First-principles data

Formula & Space group & Method & Remark & Result \\
\hline
K$_{2}$NaZnF$_{6}$ & Fm$\bar{3}$m, #225 & r2SCAN & - & unit cell volume 562.2 Å³; number of formula units Z 4 \\
LiNi$_{16}$IrO$_{18}$ & P312, #149 & r2SCAN+U & - & volume of the unit cell (36 atoms) 331.6 Å³ \\
Ca4RhIn & C2/c & r2SCAN & - & unit cell volume 712.6 Å³; number of formula units Z 4 \\
Cr$_{3}$Am(BO$_{3}$)$_{4}$ & C2, #5 & r2SCAN+U & - & cell volume V 394.8 Å³; number of formula units Z 2 \\
Sc2Ni3Si5 & Ibam & r2SCAN & - & volume of the unit cell (40 atoms) 554.4 Å³ \\
NaCd2InO4 & I-42m & r2SCAN & - & unit cell volume (16 atoms) 256.2 Å³ \\
1T-titanium(IV) selenide & - & PBE+D3(BJ) & - & unit cell volume 61.38 Å³; number of formula units Z 1 \\
BaTi2O5 & Pnma & r2SCAN & - & unit cell volume (32 atoms) 440.9 Å³; volume per atom 13.78 Å³ \\
Au$_{6}$GaSb$_{2}$ & C2/m, #12 & r2SCAN & - & volume of the unit cell (Z = 2) 393.3 Å³; volume per atom 21.85 Å³ \\
Sc4Mo4B3C3 & P-1 & HSE06 & - & cell volume (Z = 1) 187.6 Å³ \\
Cd$_{2}$HgSe$_{2}$Te & Imm2, #44 & PET-MAD-S 1.6 (machine-learned potential) & - & cell volume 373.4 Å³; number of formula units Z 2 \\
HoFeC & P4$_{2}$/mmc, #131 & r2SCAN & - & volume of the conventional unit cell (Z = 2) 93.54 Å³ \\
PuPdAl & Imma, #74 & r2SCAN & - & unit-cell volume 228.8 Å³; number of atoms in the cell 12; volume per atom 19.07 Å³ \\
YbTe & Fm-3m & PBE & doubtful & unit cell volume 255.9 Å³; number of formula units Z 4 \\
ScInGa$_{2}$O$_{6}$ & P$\bar{3}$m1, #164 & PBEsol & - & unit cell volume 112.4 Å³; number of formula units Z 1 \\
Al2CO & P-4m2 & HSE06+D3 & - & volume of the conventional unit cell (4 atoms) 43.04 Å³ \\
HfTa3Ti6Ir2 & R3m & vdW-DF3-opt2 & - & cell volume V (hexagonal axes) 602.3 Å³; number of atoms in the cell 36 \\
Ba$_{2}$InO$_{3}$Cl & P4/nmm, #129 & r2SCAN & - & volume of the unit cell 270.6 Å³; number of formula units Z 2; volume per atom 19.33 Å³ \\
LaSnAlTiO$_{6}$ & F$\bar{4}$3m, #216 & SCAN & - & unit-cell volume 454.1 Å³; number of atoms in the cell 40 \\
KBe$_{6}$IBr$_{12}$ & R$\bar{3}$, #148 & r2SCAN+rVV10 & - & unit cell volume (hexagonal axes, Z = 3) 1684 Å³; volume per atom 28.07 Å³ \\
Sn$_{2}$H$_{2}$Cl$_{4}$ & P2$_{1}$/c, #14 & LDA & doubtful: it relaxed to a cell whose proportions differ from the given one's by over 8% & volume of the conventional unit cell 356.7 Å³; number of formula units Z 2; volume per atom 22.29 Å³ \\
Ba$_{2}$Pt & R$\bar{3}$m, #166 & r2SCAN+rVV10 & - & unit cell volume (hexagonal axes) 399.6 Å³; number of atoms in the cell 9 \\
Y$_{2}$TaNbO$_{8}$ & P2, #3 & SevenNet-0 (machine-learned potential) & - & volume of the conventional unit cell 152.3 Å³; number of formula units Z 1 \\
YbMn$_{2}$Sb$_{2}$ & P$\bar{3}$m1, #164 & vdW-DF2 & - & conventional cell volume 137.3 Å³; number of formula units Z 1 \\
body-centered cubic wolfram & - & revPBE & - & cell volume V (2 atoms) 32.51 Å³ \\
wurtzite indium monophosphide & P6$_{3}$mc, #186 & r2SCAN & - & volume of the conventional unit cell 102.8 Å³; number of atoms in the cell 4 \\
Ca$_{2}$VI$_{6}$ & P$\bar{3}$1m, #162 & rVV10 & - & unit cell volume (Z = 1) 337.8 Å³ \\
Zr$_{2}$Fe$_{3}$Be & P6$_{3}$/mmc, #194 & r2SCAN & - & unit cell volume 169.6 Å³; number of atoms in the cell 12 \\
CGe$_{2}$Si$_{5}$ & P3m1, #156 & GFN1-xTB (tight binding) & - & cell volume V (Z = 1) 161.7 Å³ \\
Ti4N3 & R-3m & r2SCAN & - & unit cell volume (hexagonal axes, Z = 3) 224.1 Å³ \\
LaMn$_{4}$Bi$_{12}$ & Im$\bar{3}$, #204 & PBE & - & unit cell volume (Z = 2) 996.2 Å³ \\
Sc$_{2}$Ni$_{2}$In & P4/mbm, #127 & r2SCAN & - & conventional cell volume (Z = 2) 168.9 Å³ \\